| Formula | Symmetry | measured | Theory | Formation energy from the elements [eV/atom] |
|---|---|---|---|---|
| gallium monoselenide (GaSe) | C2/m, monoclinic | GaSe (phase not stated): formation enthalpy -38 kcal/mol (298 K) | HSE06+D3 | -0.65 |